DFT (PBEsol) predicts that tetragonal InAs (P4_2/mnm, No. 136) has a cell volume of 238.3 Å³ and a number of formula units Z of 4.
PBE0 predicts that tetragonal Cs2PdSe8 (I4_1/acd, No. 142) has a unit-cell volume (88 atoms) of 3118 Å³.
DFT (r2SCAN) predicts that orthorhombic BeCdSi2P4 (Ama2, No. 40) has a unit cell volume of 615.5 Å³ and a number of formula units Z of 4.
DFT (LDA) predicts that CsBa2 (P63/mmc) has a unit cell volume of 809.6 Å³, a number of formula units Z of 4 and a volume per atom of 67.46 Å³.
r2SCAN+rVV10 gives tetragonal ordered Hg0.75Zn0.25Te (I-42m, No. 121) a cell volume of 466.4 Å³, a number of atoms in the cell of 16 and a volume per atom of 29.15 Å³.
HSEsol gives tetragonal Tl2MgSnTe4 (I-42m, No. 121) a cell volume V (Z = 2) of 506.4 Å³.
DFT (r2SCAN) predicts that orthorhombic CoNi2Ge2 (Pmma, No. 51) has a cell volume (10 atoms) of 123.3 Å³.
DFT (r2SCAN) gives monoclinic TiTa3C (P2_1/m, No. 11) a cell volume (20 atoms) of 308.2 Å³ and a volume per atom of 15.41 Å³.
PET-MAD-S 1.6 (machine-learned potential) gives NaCl-type HfC a unit cell volume of 100.0 Å³ and a number of atoms in the cell of 8.
optB86b-vdW gives orthorhombic Rb2CuCl4 (Cmce, No. 64) a unit cell volume of 772.8 Å³ and a number of formula units Z of 4.
DFT (r2SCAN) gives rhombohedral NaLuS2 (R-3m, No. 166) a cell volume (hexagonal axes, 12 atoms) of 259.2 Å³.
DFT (r2SCAN) predicts that Ga2TaSbO8 (Cmmm) has a cell volume of 259.7 Å³ and a number of formula units Z of 2.
DFT (LDA) gives K2AuCuTe2 (C2/m) a conventional cell volume (12 atoms) of 374.8 Å³.
DFT (r2SCAN) predicts that tetragonal Nb8C (I4/mmm, No. 139) has a unit cell volume (18 atoms) of 306.9 Å³.
DFT (PBE) predicts that HfVB4 (Immm) has a cell volume V of 108.4 Å³, a number of formula units Z of 2 and a volume per atom of 9.037 Å³.
DFT (PBEsol) gives hcp Mg (P63/mmc) a volume of the unit cell (2 atoms) of 44.96 Å³.
mBEEF predicts that orthorhombic WAu (Cmme, No. 67) has a volume of the unit cell (8 atoms) of 128.8 Å³ and a volume per atom of 16.10 Å³.
DFT (PBE) gives orthorhombic Sb3AlAs4 (Pmm2, No. 25) a conventional cell volume (8 atoms) of 201.6 Å³ and a volume per atom of 25.21 Å³.
DFT (PBEsol) predicts that ZrVSi2O7 (C2) has a cell volume V of 254.0 Å³, a number of atoms in the cell of 22 and a volume per atom of 11.55 Å³.
DFT (PBEsol) gives monoclinic InGaO3 a volume of the unit cell of 247.7 Å³, a number of formula units Z of 4 and a volume per atom of 12.38 Å³.
GFN1-xTB (tight binding) gives Si7C (Cm) a conventional cell volume of 304.2 Å³ and a number of formula units Z of 2.
DFT (r2SCAN) predicts that CaF2 (Fm-3m) has a unit cell volume (Z = 4) of 160.6 Å³.
BEEF-vdW gives HfTiSi2O8 (Imm2) a volume of the conventional unit cell of 238.0 Å³, a number of atoms in the cell of 24 and a volume per atom of 9.918 Å³.
rVV10 predicts that monoclinic C26H16O2 (P2_1/c, No. 14) (remark: doubtful: the cell isn't fully relaxed) has a cell volume (88 atoms) of 843.7 Å³.
SevenNet-0 (machine-learned potential) predicts that MgZn2O3 (Cmc21) has a unit cell volume of 296.6 Å³ and a number of formula units Z of 4.
DFT (r2SCAN) gives rhombohedral Ba7In4HfTa4O24 (R3m, No. 160) a conventional cell volume (hexagonal axes) of 1706 Å³ and a number of atoms in the cell of 120.
SevenNet-0+D3(BJ) (machine-learned potential) gives HgIn4Sb4S (R3m) a cell volume (hexagonal axes, Z = 3) of 1002 Å³.
MS2 predicts that cubic Fe12SiGe3 (Pm-3m, No. 221) (remark: doubtful: the cells may be in different spin or electronic states, so their differences needn't come from the stated change) has a volume of the unit cell of 177.3 Å³ and a number of formula units Z of 1.
DFT (LDA) predicts that rutile IrO2 has a unit cell volume of 61.58 Å³, a number of atoms in the cell of 6 and a volume per atom of 10.26 Å³.
r2SCAN+rVV10 gives triclinic Rb12Th6P2Se17 (P1, No. 1) a volume of the conventional unit cell of 1254 Å³ and a number of formula units Z of 1.
DFT (PBEsol) predicts that rhombohedral Fe3Ni2 (R-3m, No. 166) (remark: doubtful) has a cell volume (hexagonal axes) of 153.4 Å³ and a number of formula units Z of 3.
r2SCAN+rVV10 gives rhombohedral NbSBr (R3m, No. 160) a unit cell volume (hexagonal axes) of 803.9 Å³ and a number of formula units Z of 12.